According to DFT (r2SCAN), intermetallic Y₂Rh₃Al₉ (C2/c, No. 15) has a mean atoms-in-molecules (AIM) charge on Y of 1.53 e, a mean atoms-in-molecules (AIM) charge on Rh of -4.27 e and a mean atoms-in-molecules (AIM) charge on Al of 1.08 e.

According to DFT (r2SCAN), ordered W₀.₇₅Mo₀.₂₅ (Immm, No. 71) has a mean atoms-in-molecules (AIM) charge on W of -0.04 e and a mean atoms-in-molecules (AIM) charge on Mo of 0.13 e.

According to DFT (r2SCAN), intermetallic Hf₃Mn₂In₃ (P6̄2m, No. 189) has a mean atoms-in-molecules (AIM) charge on Hf of 1.12 e, a mean atoms-in-molecules (AIM) charge on Mn of -0.82 e and a mean atoms-in-molecules (AIM) charge on In of -0.58 e.

According to DFT (r2SCAN), the lanthanum palladium germanide LaPdGe₃ (P2/m, No. 10) has a mean atoms-in-molecules (AIM) charge on La of 1.54 e, a mean atoms-in-molecules (AIM) charge on Pd of -0.79 e and a mean atoms-in-molecules (AIM) charge on Ge of -0.25 e.

According to DFT (r2SCAN), intermetallic ScHfIn (I4mm, No. 107) has a mean atoms-in-molecules (AIM) charge on Sc of 1.26 e, a mean atoms-in-molecules (AIM) charge on Hf of -0.15 e and a mean atoms-in-molecules (AIM) charge on In of -1.11 e.

According to DFT (r2SCAN), Ti₄InC₂As (P6̄m2, No. 187) has a mean atoms-in-molecules (AIM) charge on Ti of 1.54 e, a mean atoms-in-molecules (AIM) charge on In of -0.83 e, a mean atoms-in-molecules (AIM) charge on C of -2.08 e and a mean atoms-in-molecules (AIM) charge on As of -1.17 e.

According to DFT (r2SCAN), the calcium zirconium titanium oxide CaZrTi₂O₇ (P1̄, No. 2) has a mean atoms-in-molecules (AIM) charge on Ca of 1.62 e, a mean atoms-in-molecules (AIM) charge on Zr of 2.69 e, a mean atoms-in-molecules (AIM) charge on Ti of 2.35 e and a mean atoms-in-molecules (AIM) charge on O of -1.29 e.

According to DFT (r2SCAN), K₂PrZr(PO₄)₃ (P2₁3, No. 198) has a mean atoms-in-molecules (AIM) charge on K of 0.90 e, a mean atoms-in-molecules (AIM) charge on Pr of 2.38 e, a mean atoms-in-molecules (AIM) charge on Zr of 2.80 e, a mean atoms-in-molecules (AIM) charge on P of 3.89 e and a mean atoms-in-molecules (AIM) charge on O of -1.55 e.

According to DFT (r2SCAN), intermetallic Y₂AgSn₃ (Fmmm, No. 69) has a mean atoms-in-molecules (AIM) charge on Y of 1.49 e, a mean atoms-in-molecules (AIM) charge on Ag of -0.66 e and a mean atoms-in-molecules (AIM) charge on Sn of -0.77 e.

At the DFT (r2SCAN) level, LaGaOSe₂ (Pca2₁, No. 29) shows a mean atoms-in-molecules (AIM) charge on La of 2.08 e, a mean atoms-in-molecules (AIM) charge on Ga of 1.08 e, a mean atoms-in-molecules (AIM) charge on O of -1.35 e and a mean atoms-in-molecules (AIM) charge on Se of -0.90 e.

At the r2SCAN+U level, MnV4O12 (C2) shows a mean atoms-in-molecules (AIM) charge on Mn of 2.11 e, a mean atoms-in-molecules (AIM) charge on V of 2.31 e and a mean atoms-in-molecules (AIM) charge on O of -0.95 e.

At the r2SCAN+rVV10 level, RbKGeTeSe₂ (C2/m, No. 12) shows a mean atoms-in-molecules (AIM) charge on Rb of 0.81 e, a mean atoms-in-molecules (AIM) charge on K of 0.84 e, a mean atoms-in-molecules (AIM) charge on Ge of 0.79 e, a mean atoms-in-molecules (AIM) charge on Te of -0.55 e and a mean atoms-in-molecules (AIM) charge on Se of -0.94 e.